| Formula | Symmetry | Case | Method | Remark | Result | observed |
|---|---|---|---|---|---|---|
| Co7Pd | P-6m2, No. 187 | biaxially strained by +1% in the (10-10) plane | DFT (LDA) | - | density of states within about 0.2 eV of the Fermi level 0.880 states/eV per atom; spin polarisation near the Fermi level -62.80 %; largest spin moment on one atom 1.623 μB | - |
| B20 MnSi | - | - | r²SCANh | - | energy of formation -0.12 eV/atom | formation enthalpy = -14.48 kcal/mol (298 K) |
| Ta4Co5 | I4/mmm, No. 139 | - | SevenNet-0 (machine-learned potential) | - | bulk modulus 234 GPa | - |
| Pd4Cu3Te | Fmmm | - | DFT-r2SCAN | - | field gradient Vzz (Pd) 5.60 ×10²¹ V/m²; field gradient's asymmetry (Pd) 0.45; quadrupole coupling size (Pd) 89.4 MHz; highest NQR line (Pd) 25.9 MHz; field gradient Vzz (Te) 7.66 ×10²¹ V/m²; field gradient's asymmetry (Te) 0.11 | - |
| Mg2CdSe3 | Cc | holes | r²SCAN + spin-orbit coupling | - | highest power factor over relaxation time (300 K) 9.8 ×10¹⁰ W/(m K² s); highest power factor over relaxation time (600 K) 25 ×10¹⁰ W/(m K² s); highest power factor over relaxation time (900 K) 36 ×10¹⁰ W/(m K² s) | - |
| La4Pd2Cu5 | P2/m, No. 10 | - | DFT-r2SCAN | - | field gradient Vzz (Pd) 11.9 ×10²¹ V/m²; field gradient's asymmetry (Pd) 0.70; quadrupole coupling size (Pd) 191 MHz; highest NQR line (Pd) 53.0 MHz | - |
| TbTe(100) (Fm-3m) contact to Cu2GeS3(010) (Cc) | - | - | r²SCAN+rVV10 with HSE06 band edges | this method failed a lab check: a barrier's change between two metals on one substrate; 4f levels left out | electron barrier 0.11 eV; hole barrier 1.12 eV | - |
| Sn6P2TeSe3 | C2/m, No. 12 | - | r²SCAN+rVV10 | - | reflectance (450 nm) 66 %; reflectance (550 nm) 70 %; reflectance (633 nm) 68 %; reflectance (650 nm) 67 % | - |